tetragonal V5Ga3 (I4/mcm, No. 140) by r2SCAN → E_f -0.28 eV/atom
CaPd(BO3)2 (R-3) by r2SCAN → mean longitudinal optical phonon energy 64 meV
monoclinic C22H12S2 (P21, No. 4), at 6 GPa by r2SCAN+D3(BJ) → hole effective mass (harmonic mean over directions) 1.652 m₀
triclinic BiCrGeO5 (P-1, No. 2) by r2SCAN+U → hole effective mass along a direction 10° from [10−1] 4.8 m₀, hole effective mass along a direction 20° from [1−11] 12 m₀, hole effective mass at 21° from the normal to the ac plane 37 m₀
MoSeS (P-3m1), Nb on Mo's site by r2SCAN+rVV10 with HSE06 band edges → (0/−) defect level above the top of the valence band 0.10 eV, (0/−) defect level below the bottom of the conduction band 1.20 eV
TaW2MoP4 (P3m1) by SCAN → V/N 14.5 Å³ per atom
YAlO3 (R-3c) by r2SCAN → V_zz(O) 2.28 ×10²¹ V/m², η of the EFG at O 0.78, O NQCC (absolute value) 1.41 MHz, highest NQR transition frequency for O 0.386 MHz
Y3TiAl8 (R3m) by r2SCAN → net magnetic moment μ 0.00 μB per atom
C8H7CoNO5 (P-1) by r2SCAN+rVV10 → band-gap shift per unit pressure -30.8 meV/GPa, calculated band-gap deformation potential dE_g/d ln V 0.71 eV, calculated derivative of the smallest direct gap with respect to ln V 0.71 eV, logarithmic volume derivative of the magnetic moment -0.02, bulk modulus (K) 23.2 GPa
trigonal CoCu3Ga6 (P3m1, No. 156) by r2SCAN → shear elastic modulus 57.6 GPa, Young's modulus (Y) 148 GPa, Poisson's coefficient ν 0.29, crystallographic density D_x 7.73 g/cm³, bulk modulus (K) 116 GPa, Ranganathan–Ostoja-Starzewski anisotropy index 0.63
orthorhombic La3InS6 (Cmc21, No. 36) by HSE06 → calculated bandgap energy 3.26 eV
rhombohedral Li4CdO3 (R-3m, No. 166) by r2SCAN → E_f -1.80 eV/atom
trigonal TlMgSbBr6 (P312, No. 149) by LDA → conduction-band effective mass 0.99 m₀
orthorhombic Ba2BiSbS5 (Cmc21, No. 36) by HSE06+SOC → intrinsic c-axis conductivity normalised by the relaxation time τ at 300 K 0.034 ×10¹⁸ per Ω m s, intrinsic c-axis conductivity normalised by the relaxation time τ at 600 K 0.67 ×10¹⁸ per Ω m s, intrinsic c-axis conductivity normalised by the relaxation time τ at 900 K 2.2 ×10¹⁸ per Ω m s
Fm-3m Pt(100) on I-42d MgSiAs2(001) by r2SCAN+rVV10 (remark: this method failed a lab check: work of separation) → work of separation (WoS) 3.85 J m⁻²
monoclinic Na3Ca2PaO6 (C2/m, No. 12) by r2SCAN → ΔE(VB1–VB2) 0.00 eV
monoclinic AgNiF6 (P21/c, No. 14), evaluated at temperature T = 600 K by r2SCAN+U → lattice heat conductivity 3.6 W/mK, monoisotopic lattice thermal conductivity 3.6 W/mK, lattice thermal conductivity including grain-boundary scattering (100 nm grains) 3.1 W/mK, lattice thermal diffusivity 1.1 mm²/s, volumetric heat capacity at constant volume 3.19 MJ/(m³ K), specific-heat-weighted anharmonic phonon linewidth in percent of frequency 6.4
CaMg2Bi2 (P-3m1) by r2SCAN+rVV10 shifted to the HSE06 gap → calculated E_onset − E_g 0.17 eV, photon energy at which the direct absorption coefficient reaches 10 μm⁻¹ 2.28 eV, direct absorption coefficient at 589 nm 6.8 per μm, ideal solar cell efficiency for a 0.5 μm thick absorber with direct absorption only 27.5 %
zircon-type DyVO4 by BLYP → E_f -3.21 eV/atom
rhombohedral BaLa2O4 (R3m, No. 160) by r2SCAN → self-trapping energy of the hole polaron 0.75 eV, self-trapped hole level depth 1.64 eV
tetragonal ordered CdSn0.5Ge0.5P2 (I-4, No. 82) by r2SCAN → rms displacement of P along c at 298 K 0.096 Å, u_rms of P perpendicular to c at 298 K 0.093 Å
tetragonal CaRhSi3 (I4mm, No. 107) by PBEsol → average surface energy of the equilibrium crystal shape 1.26 J m⁻², proportion of the equilibrium particle surface occupied by the dominant facet type 33.1 %, equilibrium crystal shape (ECS) flatness 1, crystal elongation from the Wulff construction 1.16, Wadell sphericity of the Wulff polyhedron 0.96, formation energy E_f of 5 nm NPs -0.520 eV/atom
cubic TmHg (Pm-3m, No. 221) by r2SCAN (remark: metallic, and in good metals electrons carry most of the heat) → ratio of bulk modulus to shear modulus 2.46, longitudinal elastic wave velocity (v_l) 3.11 km/s, transverse elastic wave velocity v_t 1.59 km/s, average speed of sound 1.79 km/s, Θ_D 184 K, κ_min 0.42 W/mK
Cd2OS (I-42d), O migration by the vacancy mechanism, charge: -2, path: the easiest by HSE06 on a learned potential's paths → migration barrier 1.75 eV